Calculated properties

crystal; space group; functional; remark; result
EuPd2Si2; I4/mmm; MACE-MPA-0 (machine-learned potential); -; cell volume V (Z = 2) 181.3 Å³
ordered AlP₀.₈As₀.₂; R3̄m, #166; PBEsol; -; "unit-cell volume (hexagonal axes) 490.9 Å³; number of atoms in the cell 30; volume per atom 16.36 Å³"
Ru2PtNiSi4; Pm; PBEsol; -; "unit cell volume 106.8 Å³; number of atoms in the cell 8"
BaPd₂; P6/mmm, #191; MS-B86bl; -; "unit cell volume 78.65 Å³; number of formula units Z 1"
layered LiCrO₂; -; r2SCAN+U; -; "conventional cell volume (hexagonal axes, Z = 3) 104.8 Å³; volume per atom 8.730 Å³"
LaCu5Sn; P63/mmc; r2SCAN; -; "unit cell volume (Z = 4) 450.2 Å³; volume per atom 16.08 Å³"
Ca₄N₂HBr; R3̄m, #166; r2SCAN; -; "unit cell volume (hexagonal axes) 435.4 Å³; number of formula units Z 3; volume per atom 18.14 Å³"
AlNi; R3̄m, #166; EAM (force field); doubtful: it relaxed to a cell whose proportions differ from the given one's by over 8%; unit cell volume (hexagonal axes, 6 atoms) 82.87 Å³
NiTaNb₂W₄; C2/m, #12; PET-OMat-S (machine-learned potential); -; "volume of the conventional unit cell 261.7 Å³; number of atoms in the cell 16; volume per atom 16.36 Å³"
ordered Sn₀.₂₅Si₀.₂₅Ge₀.₅; P4̄m2, #115; PW91; -; "unit cell volume 102.6 Å³; number of atoms in the cell 4"
LiCo6P4; P-6m2; r2SCAN; -; "cell volume V 120.7 Å³; number of atoms in the cell 11"
PtSe₂; R3̄m, #166; rVV10; -; "cell volume V (hexagonal axes) 211.2 Å³; number of atoms in the cell 9"
GeS₂; P4₂/nmc, #137; r2SCAN+D3(BJ); -; "unit-cell volume 132.5 Å³; number of atoms in the cell 6"
Ni₃Ga₂Al₂; I4/mmm, #139; r2SCAN; -; "unit cell volume 173.7 Å³; number of atoms in the cell 14"
α-HgI2; P42/nmc; r2SCAN+D3(BJ); -; "cell volume (Z = 2) 245.6 Å³; volume per atom 40.93 Å³"
HfWV2O8; P2; PBE; -; unit cell volume (12 atoms) 150.4 Å³
KSn(C₂O₄)F; P2₁/c, #14; r2SCAN+rVV10; -; unit cell volume (Z = 4) 515.2 Å³
ZnPbP₂; I4̄2d, #122; HISS; -; unit cell volume (Z = 4) 375.5 Å³
Ti2CoGe2; C2/m; r2SCAN; -; unit-cell volume (Z = 4) 293.6 Å³
CaRh2Al2; P4/nmm; PBEsol; -; unit cell volume (Z = 2) 177.6 Å³
TaPd; P4/nmm, #129; HSE06; -; conventional cell volume (4 atoms) 65.39 Å³
Hf₃TaSi₆As₂; P1̄, #2; OFR2; -; "unit-cell volume 393.6 Å³; number of formula units Z 2"
Sc₂Pt₃Si₂; Pbam, #55; PBEsol; -; "cell volume 221.3 Å³; number of atoms in the cell 14; volume per atom 15.80 Å³"
MgCu2-type LaCo₂; -; rVV10; -; "volume of the unit cell 401.8 Å³; number of atoms in the cell 24"
TiO(SO₄); Cc, #9; r2SCAN+rVV10; -; "conventional cell volume (28 atoms) 328.4 Å³; volume per atom 11.73 Å³"
Ti₄IrCu₃; P4mm, #99; MACE-MPA-0 (machine-learned potential); -; "cell volume (Z = 1) 117.3 Å³; volume per atom 14.67 Å³"
Zr₂Nb₂CB₃; Cmmm, #65; PBEsol; -; "unit cell volume 202.8 Å³; number of formula units Z 2"
MnAuI₆; C2/m, #12; r2SCAN+U+rVV10; -; cell volume V (Z = 2) 608.6 Å³
Nb₂Au₃; Fmmm, #69; HISS; -; conventional cell volume (20 atoms) 345.7 Å³
KH₄F₅; I4̄2m, #121; r2SCAN+rVV10; -; unit cell volume (Z = 2) 245.4 Å³
Nb10Ge7; P-31m; r2SCAN; -; volume of the unit cell (17 atoms) 284.4 Å³
Ba₂N₂C₂S₂ICl; Pm, #6; MACE-MPA-0+D3(BJ) (machine-learned potential); -; "unit cell volume 259.6 Å³; number of formula units Z 1"